First-principles data

compound, space group, system, theory, work function Φ [eV]
YHfN2, R-3m, "(11-20) surface, 6.5 Å film", optB88-vdW, 3.2
(010)-oriented orthorhombic Pd5Mo surface, Cmmm, 5.8 Å film, PBEsol, 4.6
(041)-oriented orthorhombic Al3Pt4La2 surface, Cmce, -, r2SCAN, 3.5
(11-20)-oriented hexagonal GaTi4C2S surface, P-6m2, 4.7 Å film, LDA, 3.9